Computed values

[r2SCAN] YCoSiN (space group P4/nmm): average QTAIM atomic volume of Y = 13.6 Å3, average QTAIM atomic volume of Co = 13.8 Å3, average QTAIM atomic volume of Si = 10.4 Å3, average QTAIM atomic volume of N = 16.1 Å3
[r2SCAN] CsAcTiO4 (space group P21/m): average QTAIM atomic volume of Cs = 38.5 Å3, average QTAIM atomic volume of Ac = 23.2 Å3, average QTAIM atomic volume of Ti = 8.4 Å3, average QTAIM atomic volume of O = 18.9 Å3
[r²SCAN+rVV10] C7H2AgI3O2 (space group P21/c): average QTAIM atomic volume of Ag = 20.1 Å3, average QTAIM atomic volume of H = 6.6 Å3, average QTAIM atomic volume of C = 10.0 Å3, average QTAIM atomic volume of O = 14.7 Å3, average QTAIM atomic volume of I = 42.0 Å3
[r²SCAN+rVV10] Cs2Ce2PuS6 (space group C2/m): average QTAIM atomic volume of Cs = 38.3 Å3, average QTAIM atomic volume of Ce = 19.6 Å3, average QTAIM atomic volume of Pu = 20.5 Å3, average QTAIM atomic volume of S = 34.0 Å3
[r2SCAN] Na3YIn2O6 (space group C2/m): average QTAIM atomic volume of Na = 8.2 Å3, average QTAIM atomic volume of Y = 12.2 Å3, average QTAIM atomic volume of In = 12.0 Å3, average QTAIM atomic volume of O = 15.6 Å3
[r²SCAN+rVV10] anorpiment (arsenic trisulfide) (space group P-1): average QTAIM atomic volume of As = 20.9 Å3, average QTAIM atomic volume of S = 27.3 Å3
[r2SCAN] Nb2Ni3Ga (space group Fmmm): average QTAIM atomic volume of Nb = 13.6 Å3, average QTAIM atomic volume of Ni = 13.1 Å3, average QTAIM atomic volume of Ga = 13.5 Å3
[r2SCAN] NaH2As3O9 (space group P-1): average QTAIM atomic volume of Na = 8.8 Å3, average QTAIM atomic volume of H = 1.4 Å3, average QTAIM atomic volume of As = 7.0 Å3, average QTAIM atomic volume of O = 15.7 Å3
[r²SCAN+rVV10] Cs4HfTe4 (space group I-42m): average QTAIM atomic volume of Cs = 43.1 Å3, average QTAIM atomic volume of Hf = 17.1 Å3, average QTAIM atomic volume of Te = 61.9 Å3
[r²SCAN+U+rVV10] Cu2PdF8 (space group C2/m): average QTAIM atomic volume of Cu = 9.1 Å3, average QTAIM atomic volume of Pd = 10.7 Å3, average QTAIM atomic volume of F = 12.9 Å3
[r2SCAN] IrPd5Al6 (space group Immm): average QTAIM atomic volume of Ir = 27.0 Å3, average QTAIM atomic volume of Pd = 21.2 Å3, average QTAIM atomic volume of Al = 6.0 Å3
[r²SCAN+U] Ba2YFe3O8 (space group P4/mmm): average QTAIM atomic volume of Ba = 21.3 Å3, average QTAIM atomic volume of Y = 12.1 Å3, average QTAIM atomic volume of Fe = 8.3 Å3, average QTAIM atomic volume of O = 12.8 Å3
[r2SCAN] Rb4IO6 (space group R-3c): average QTAIM atomic volume of Rb = 26.8 Å3, average QTAIM atomic volume of I = 8.4 Å3, average QTAIM atomic volume of O = 17.0 Å3
[r²SCAN+rVV10] Li3YBr6 (space group C2): average QTAIM atomic volume of Li = 3.9 Å3, average QTAIM atomic volume of Y = 14.5 Å3, average QTAIM atomic volume of Br = 38.1 Å3
[r2SCAN] La2SnF8 (space group C2/m): average QTAIM atomic volume of La = 17.1 Å3, average QTAIM atomic volume of Sn = 18.5 Å3, average QTAIM atomic volume of F = 13.1 Å3
[r2SCAN] ordered CuAlTe0.5Se1.5 (space group C2): average QTAIM atomic volume of Cu = 15.7 Å3, average QTAIM atomic volume of Al = 6.9 Å3, average QTAIM atomic volume of Te = 39.7 Å3, average QTAIM atomic volume of Se = 32.9 Å3
[r2SCAN] Mg14GaSn (space group P4/mmm): average QTAIM atomic volume of Mg = 17.3 Å3, average QTAIM atomic volume of Ga = 53.2 Å3, average QTAIM atomic volume of Sn = 56.6 Å3
[r²SCAN+U] BaNiTeO6 (space group P312): average QTAIM atomic volume of Ba = 25.7 Å3, average QTAIM atomic volume of Ni = 6.8 Å3, average QTAIM atomic volume of Te = 8.7 Å3, average QTAIM atomic volume of O = 14.6 Å3
[r2SCAN] Rb2Sn(IO3)6 (space group R-3): average QTAIM atomic volume of Rb = 24.9 Å3, average QTAIM atomic volume of Sn = 9.8 Å3, average QTAIM atomic volume of I = 16.8 Å3, average QTAIM atomic volume of O = 15.7 Å3
[r2SCAN] MgPd4Ag3 (space group I4/mmm): average QTAIM atomic volume of Mg = 5.5 Å3, average QTAIM atomic volume of Pd = 18.2 Å3, average QTAIM atomic volume of Ag = 16.3 Å3
[r2SCAN] ferroelectric sodium nitrite: average QTAIM atomic volume of Na = 8.6 Å3, average QTAIM atomic volume of N = 11.1 Å3, average QTAIM atomic volume of O = 16.1 Å3
[r2SCAN] CuMgVO4 (space group Cmcm): average QTAIM atomic volume of Cu = 11.8 Å3, average QTAIM atomic volume of Mg = 4.8 Å3, average QTAIM atomic volume of V = 7.3 Å3, average QTAIM atomic volume of O = 13.2 Å3
[r2SCAN] CaHf2P3 (space group P-3m1): average QTAIM atomic volume of Ca = 13.0 Å3, average QTAIM atomic volume of Hf = 13.3 Å3, average QTAIM atomic volume of P = 26.3 Å3
[r²SCAN+rVV10] C2H6N4O (space group P21/c): average QTAIM atomic volume of C = 5.4 Å3, average QTAIM atomic volume of H = 2.7 Å3, average QTAIM atomic volume of O = 17.4 Å3, average QTAIM atomic volume of N = 17.0 Å3
[r2SCAN] MgPd6In3 (space group P21/m): average QTAIM atomic volume of Mg = 5.6 Å3, average QTAIM atomic volume of Pd = 18.7 Å3, average QTAIM atomic volume of In = 15.8 Å3
[r²SCAN+rVV10] Na2Ag2Br5 (space group Ima2): average QTAIM atomic volume of Na = 10.4 Å3, average QTAIM atomic volume of Ag = 20.6 Å3, average QTAIM atomic volume of Br = 37.9 Å3
[r²SCAN+rVV10] CsTaSiSe5 (space group P-1): average QTAIM atomic volume of Cs = 36.9 Å3, average QTAIM atomic volume of Ta = 13.6 Å3, average QTAIM atomic volume of Si = 8.2 Å3, average QTAIM atomic volume of Se = 33.8 Å3
[r2SCAN] V5W4Rh (space group P4/mmm): average QTAIM atomic volume of V = 10.0 Å3, average QTAIM atomic volume of W = 18.5 Å3, average QTAIM atomic volume of Rh = 18.5 Å3
[r2SCAN] LaAg3Al2 (space group P6/mmm): average QTAIM atomic volume of La = 24.1 Å3, average QTAIM atomic volume of Ag = 24.0 Å3, average QTAIM atomic volume of Al = 12.7 Å3
[r2SCAN] Ca6MgZn5 (space group Cmmm): average QTAIM atomic volume of Ca = 15.9 Å3, average QTAIM atomic volume of Mg = 29.1 Å3, average QTAIM atomic volume of Zn = 36.1 Å3
[r²SCAN+rVV10] C16H12CdO5 (space group P2/c): average QTAIM atomic volume of Cd = 15.1 Å3, average QTAIM atomic volume of H = 5.5 Å3, average QTAIM atomic volume of C = 10.1 Å3, average QTAIM atomic volume of O = 16.8 Å3
[r²SCAN+rVV10] Ba2Ag3AuSb4 (space group P-4m2): average QTAIM atomic volume of Ba = 27.5 Å3, average QTAIM atomic volume of Ag = 22.3 Å3, average QTAIM atomic volume of Au = 26.0 Å3, average QTAIM atomic volume of Sb = 29.7 Å3